r²SCAN gives Ti2Zn3 (I4/mmm) a Ti 3d partial density of states at the Fermi level per eV per Ti atom of 0.70 and a Zn 3d partial density of states at the Fermi level per eV per Zn atom of 0.011.

r²SCAN predicts that MgRhPt2 (Cmmm) has a Rh 4d partial density of states at the Fermi level per eV per Rh atom of 1.28 and a Pt 5d partial density of states at the Fermi level per eV per Pt atom of 0.62.

r²SCAN+U predicts that CsCo2P6O18 (C2/m) has a Co 3d partial density of states at the Fermi level per eV per Co atom of 2.19, a P 3p partial density of states at the Fermi level per eV per P atom of 0.008 and an O 2p partial density of states at the Fermi level per eV per O atom of 0.072.

r²SCAN predicts that Ca2AgIn3 (Pmm2) has a Ca 3d partial density of states at the Fermi level per eV per Ca atom of 0.34, an Ag 4d partial density of states at the Fermi level per eV per Ag atom of 0.039, an In 5s partial density of states at the Fermi level per eV per In atom of 0.027 and an In 5p partial density of states at the Fermi level per eV per In atom of 0.40.

r²SCAN predicts that Ba2La3Sn4 (P2_1/c) has a Ba 5d partial density of states at the Fermi level per eV per Ba atom of 0.19, a La 5d partial density of states at the Fermi level per eV per La atom of 0.42, a La 4f partial density of states at the Fermi level per eV per La atom of 0.031, a Sn 5s partial density of states at the Fermi level per eV per Sn atom of 0.007 and a Sn 5p partial density of states at the Fermi level per eV per Sn atom of 0.10.

r²SCAN predicts that AcAg2 (P6/mmm) has an Ac 6d partial density of states at the Fermi level per eV per Ac atom of 0.94, an Ac 5f partial density of states at the Fermi level per eV per Ac atom of 0.15 and an Ag 4d partial density of states at the Fermi level per eV per Ag atom of 0.033.

r²SCAN+rVV10 predicts that Cu2HgSnTeSe3 (Cm) has a Cu 3d partial density of states at the Fermi level per eV per Cu atom of 0.023, a Hg 5d partial density of states at the Fermi level per eV per Hg atom of 0.002, a Sn 5s partial density of states at the Fermi level per eV per Sn atom of 0.002, a Sn 5p partial density of states at the Fermi level per eV per Sn atom of 0.002, a Te 5s partial density of states at the Fermi level per eV per Te atom of 0.00 and a Te 5p partial density of states at the Fermi level per eV per Te atom of 0.025.

r²SCAN gives BaTaS3 (Pnma) a Ba 5d partial density of states at the Fermi level per eV per Ba atom of 0.065, a Ta 5d partial density of states at the Fermi level per eV per Ta atom of 1.01 and a S 3p partial density of states at the Fermi level per eV per S atom of 0.10.